ordered Hf0.5Zr0.5Ir (space group Amm2, #38) by DFT-r2SCAN → atomic volume 18.0 Å³ per atom